First-principles data

[LDA] ZrMnGe2(1 0 0) (P4/nmm), 11.2 Å thick (remark: doubtful): spin polarization near the Fermi level = -10.78 %
[HISS] Co2Ni2GeSi3(1 1 0) (Fmm2), 8.8 Å thick (remark: doubtful): spin polarization near the Fermi level = 23.36 %